First-principles data

Q: What does r2SCAN with spin–orbit coupling give for BaCuScSe$_{3}$ (space group Cmcm) (remark: The undoped crystal's own electrons and holes change the coefficient by 10 μV/K or more up to 10¹⁸ per cm³ at 900 K, and the second set's often at heavier doping and lower temperature too. Those values hang on the gap, and on giving electrons and holes the same relaxation time. r2SCAN usually makes a gap too narrow. HSE06 gives these bands a gap of 1.37 eV)?
A: The undoped carriers of each sign (600 K) is 1.8e+16 per cm³ and the undoped carriers of each sign (900 K) is 5.4e+17 per cm³.

Q: What does r2SCAN+U give for NiPd$_{2}$F$_{8}$ (space group C2/m)?
A: The energy above hull is 76 meV/atom and the density is 5.22 g/cm³.

Task: estimate the HSE06 hybrid DFT result for KBe2MoF8 (space group R-3).
Answer: theoretical band gap 4.6 eV

Task: estimate the r2SCAN meta-GGA result for Ag$_{7}$Au$_{3}$Sn (space group P3m1).
Answer: states at the Fermi level per eV per atom of its element (Ag 4d) 0.039, states at the Fermi level per eV per atom of its element (Au 5d) 0.071, states at the Fermi level per eV per atom of its element (Sn 5s) 0.10 and states at the Fermi level per eV per atom of its element (Sn 5p) 0.52

Q: What does r2SCAN+rVV10 give for RbInNpCl$_{6}$ (space group P4$_{2}$nm)?
A: The effective density of valence states at 300 K is 1.1e+20 per cm³, the distance to the next valence band of its spin is 0.08 eV and the distance to the valence top of the other spin is 0.19 eV.

Task: estimate the r2SCAN meta-GGA result for Fe2Co2Ge (space group R-3m).
Answer: site moments (Fe) 2.85 μB and site moments (Co) 1.65 μB

Q: What does r2SCAN+rVV10 with HSE06 band edges give for Cd(0001) on a ZrO$_{2}$(−111) (baddeleyite type) substrate?
A: The electron barrier is 1.07 eV.

Q: What does r2SCAN+rVV10 give for Ge$_{3}$AsP$_{2}$ (space group C2/m) (temp. 300 K)?
A: The lattice thermal conductivity within one 100 nm grain (a) is 2.7 W/(m K), the lattice thermal conductivity within one 100 nm grain (b) is 18 W/(m K) and the lattice thermal conductivity within one 100 nm grain (c) is 3.9 W/(m K).

Task: estimate the HSE06 hybrid DFT result for Rb3KRh2O6 (space group C2/m).
Answer: sizes of the largest moments within atomic spheres (Rh) 0.44 μB and sizes of the largest moments within atomic spheres (O) 0.19 μB

Task: estimate the r2SCAN+D3(BJ)-ATM result for Cs$_{2}$PdSe$_{2}$ (space group Immm) (keeping the Cs$_{2}$PdS$_{2}$ lattice).
Answer: lowest optical phonon at the zone centre (negative if imaginary) 35.41 cm⁻¹, mean electronic relative permittivity 6.137 and long-wavelength refractive index (mean over directions) 2.477

Q: What does r2SCAN+rVV10 give for Rb3Ta3W13S32 (space group P-6)?
A: The bulk modulus is 39 GPa.

Q: What does HSE06 hybrid DFT give for the (10-10) surface of stillwellite-type calcium borophosphate (O (out of CaO) termination above O, P, Ca (out of CaO) and O, from the bulk band edges)?
A: The surface electron affinity is 0.8 eV.

Task: estimate the HSE06 hybrid DFT result for KCaVO4 (space group Cmcm).
Answer: theoretical band gap 5.3 eV

Task: estimate the PBEsol+SOC result for Co7Pt (space group Fm-3m) (+3% biaxial strain in the (001) plane, other dimensions held).
Answer: theoretical band gap 0.0 eV

Q: What does r2SCAN meta-GGA give for L12 PuPb$_{3}$?
A: The unscreened plasma energy of free electrons is 3.92 eV, the lowest plasmon is 12.56 eV, the plasmonic quality −ε1/ε2 at 633 nm is 0.72, the sunlight absorbed by an opaque piece is 28 %, the daylight through a 10 nm film is 16 % and the mean interband ε2 from 800 to 2500 nm is 65.

Task: estimate the r2SCAN+rVV10 result for Sr$_{2}$LaAgTe$_{4}$ (space group P2/m).
Answer: distance to the next valence band 0.36 eV

Task: estimate the HSE12s result for a sheet of MgB2F8 (space group C2/m) (1 layer).
Answer: surface ionization energy 13.1 eV

Task: estimate the HSEsol result for Pb7BiAl16Te32 (space group I422).
Answer: formation energy -0.5 eV/atom

Q: What does r2SCAN meta-GGA give for ZrSnO4 (space group Cmmm) (at 300 K)?
A: The frequency below which heat is carried (50%) is 94 cm-1 and the frequency below which heat is carried (90%) is 239 cm-1.

Q: What does r2SCAN meta-GGA give for Na$_{5}$UO$_{6}$ (space group C2/m)?
A: The rms displacement along one axis at 0 K (Na) is 0.066 Å, the rms displacement along one axis at 0 K (U) is 0.027 Å and the rms displacement along one axis at 0 K (O) is 0.060 Å.

Task: estimate the r2SCAN meta-GGA result for W2MoAl (space group P42/mmc).
Answer: states at the Fermi level per eV per atom of its element (W 5d) 0.44, states at the Fermi level per eV per atom of its element (Mo 4d) 0.48 and states at the Fermi level per eV per atom of its element (Al 3p) 0.13

Task: estimate the HSE06 hybrid DFT result for Na$_{3}$LiZnTeO$_{6}$ (space group C2).
Answer: theoretical band gap 4.3 eV

Task: estimate the r2SCAN meta-GGA result for YNi$_{4}$Ge$_{2}$ (space group P4$_{2}$/mnm).
Answer: colour CIELAB (L*) 81, colour CIELAB (a*) -3, colour CIELAB (b*) 11 and colour CIELAB (C*) 11

Q: What does r2SCAN+rVV10 give for Sr$_{2}$CaSnS$_{4}$ (space group P2/m)?
A: The volume is 26 Å³/atom.